Calculated properties

Q: What does r²SCAN+D3(BJ) give for GaAlInN3 [Cc, No. 9]?
A: The cell volume V is 291.0 Å³ and the number of formula units Z is 4.